Simulation summary

Compound, Symmetry, Functional, Remark, Result
GaLuOY₆, F-43m, r2SCAN, -, cell volume (Z = 4) 944.2 Å³
K₂NbO₆Ta, Pm, PBEsol, -, cell volume 127.3 Å³; number of atoms in the cell 10
InN₃Sc₂, P-3m1, PBEsol, -, cell volume 69.57 Å³; number of formula units Z 1
AsGa₃PSb, P3m1, PET-MAD-S 1.6 (machine-learned potential), -, cell volume (6 atoms) 143.2 Å³; volume per atom 23.87 Å³
Fe₂GdO₆Y, Pmc2₁, r²SCAN+U, -, cell volume (20 atoms) 230.4 Å³; volume per atom 11.52 Å³
AuO₆Sc₃, P-1, r2SCAN, -, cell volume 114.6 Å³; number of formula units Z 1; volume per atom 11.46 Å³
N₄Sc₅, R-3m, r2SCAN, -, "cell volume (hexagonal axes, 27 atoms) 348.8 Å³"
cadmium aluminum oxide, R3m, SevenNet-0 (machine-learned potential), -, "cell volume (hexagonal axes, 168 atoms) 1831 Å³"
RhSi, P21/c, r2SCAN, -, cell volume 109.4 Å³; number of atoms in the cell 8
Br₂ClCuNa₂, P3m1, PET-MAD-S 1.6 (machine-learned potential), -, cell volume (6 atoms) 134.2 Å³; volume per atom 22.36 Å³
Al₂As₃Ga, Imm2, MACE-MPA-0 (machine-learned potential), -, cell volume 281.8 Å³; number of atoms in the cell 12
BCrF₆, R3m, r²SCAN+U, -, cell volume (hexagonal axes) 995.8 Å³; number of atoms in the cell 72
TaMo, Pm-3m, PBE, -, cell volume 33.74 Å³; number of atoms in the cell 2
InGa2BSb4, R3m, PBEsol, -, cell volume (hexagonal axes) 652.6 Å³; number of atoms in the cell 24
Y2Pd4SnSi3, Amm2, PET-OMat-S (machine-learned potential), -, cell volume 369.7 Å³; number of atoms in the cell 20
Au₄C₆Ta₃Ti₆, R-3m, r2SCAN, -, "cell volume (hexagonal axes, 57 atoms) 754.7 Å³"
tantalum monocarbide, P-62m, MACE-MPA-0 (machine-learned potential), -, cell volume 73.27 Å³; number of atoms in the cell 6
B₂MnTi₂, P4/mbm, r2SCAN, -, cell volume 103.4 Å³; number of formula units Z 2; volume per atom 10.34 Å³
BeCdHgS₄Zn, Cm, BEEF-vdW, -, cell volume 347.1 Å³; number of atoms in the cell 16
PrNiAs, P63/mmc, r2SCAN, -, cell volume (12 atoms) 239.9 Å³
N₄NbTi₂Zr, Pmm2, PBEsol, -, cell volume 81.76 Å³; number of atoms in the cell 8; volume per atom 10.22 Å³
CuF₆MgNa₂, R3, r2SCAN, -, cell volume (hexagonal axes) 702.3 Å³; number of atoms in the cell 60
InLuO₃, Pnma, r2SCAN, -, cell volume 252.0 Å³; number of atoms in the cell 20
Br₃ClCs₂Ge, Immm, r2SCAN, -, cell volume 526.1 Å³; number of atoms in the cell 14
Cd₂Pb₂SSe₃, P3m1, WC, -, cell volume 250.3 Å³; number of atoms in the cell 8; volume per atom 31.29 Å³
Co₆P₄Zr, P-6m2, r2SCAN, -, cell volume 123.9 Å³; number of formula units Z 1
BaGeSi, I4₁md, PBEsol, -, cell volume (12 atoms) 312.7 Å³
Pd₃Ta, Fmmm, EAM (force field), -, cell volume (16 atoms) 251.7 Å³; volume per atom 15.73 Å³
vanadium monoboride, R-3m, r2SCAN, -, cell volume (hexagonal axes) 114.6 Å³; number of atoms in the cell 12
AgGaGe₅, P4/mmm, PBEsol, -, cell volume (7 atoms) 133.1 Å³; volume per atom 19.01 Å³
NaO₆VW, P-1, r2SCAN, -, cell volume 224.8 Å³; number of formula units Z 2; volume per atom 12.49 Å³
Pt₃S₅Se, R3, MACE-MPA-0+D3(BJ) (machine-learned potential), doubtful: it relaxed to a cell whose proportions differ from the given one's by over 8%, "cell volume (hexagonal axes, Z = 3) 507.9 Å³"